Calculated properties

tetragonal Br₃MgRb (P4/mbm, no. 127); r2SCAN+rVV10; formation energy from the elements: -1.83 eV per atom
trigonal CdO₆P₂ (P-31m, no. 162); LDA; formation energy from the elements: -2.24 eV per atom
Ag2Fe3O2F7 (Ima2); r2SCAN+U; formation energy from the elements: -1.98 eV per atom
SrLa2MnS5 (I4/mcm); r²SCAN; formation energy from the elements: -2.15 eV per atom
tetragonal Sb₃SiZr₂ (P-4m2, no. 115); GGA-PBE; formation energy from the elements: -0.57 eV per atom
cubic perovskite H₃MgRb; r²SCAN; formation energy from the elements: -0.33 eV per atom
Gd6PdGa3 (Immm); r²SCAN; formation energy from the elements: -0.57 eV per atom
orthorhombic AsIn₃PSb (Imm2, no. 44); TPSS (remark: doubtful: it includes the strain energy of another functional's geometry); formation energy from the elements: -0.12 eV per atom
NbO-type NW; r²SCAN; formation energy from the elements: -0.48 eV per atom [measured: NW (δ, WC-type, P-6m2): formation enthalpy = -24.5 kJ/mol (298 K)]
high-temperature V3O5 (C2/c); r2SCAN+U; formation energy from the elements: -2.48 eV per atom [measured: V3O5 (P2/c): formation enthalpy = -462 kcal/mol (298 K)]
monoclinic P₃PbSn₂ (C2/m, no. 12); r2SCAN+rVV10; formation energy from the elements: -0.01 eV per atom
tetragonal BeRh₂Te (P4/nmm, no. 129); GGA-PBE; formation energy from the elements: -0.43 eV per atom
BaMg2O3 (Immm); r²SCAN; formation energy from the elements: -2.85 eV per atom
tetragonal H₄Ni₄Rh (I4/m, no. 87); r²SCAN; formation energy from the elements: 0.04 eV per atom
orthorhombic OsPSc (Pnma, no. 62); r²SCAN; formation energy from the elements: -1.06 eV per atom
orthorhombic GeO₂ (Pna2₁, no. 33); r2SCAN+rVV10; formation energy from the elements: -1.77 eV per atom [measured: GeO2 (phase not stated): formation enthalpy = -580 kJ/mol (298 K)]
monoclinic Co₂MnO₅ (C2/c, no. 15); GGA-PBE; formation energy from the elements: -1.23 eV per atom
CaMgAg (Pnma); GGA-PBEsol; formation energy from the elements: -0.28 eV per atom
rhombohedral AlBBaO₄ (R3, no. 146); GGA-PBEsol; formation energy from the elements: -2.91 eV per atom
hexagonal Pb₂Pd₃Rb (P6/mmm, no. 191); r²SCAN; formation energy from the elements: -0.26 eV per atom
rhombohedral In₂N₄ScY (R-3m, no. 166); LDA; formation energy from the elements: -1.10 eV per atom
rhombohedral LiP₂Sn₂ (R-3m, no. 166); r2SCAN+rVV10; formation energy from the elements: -0.28 eV per atom
rhombohedral As₂F₉K₃ (R32, no. 155); r2SCAN+rVV10; formation energy from the elements: -2.51 eV per atom
cubic ReW (Pm-3m, no. 221); optB86b-vdW; formation energy from the elements: 0.10 eV per atom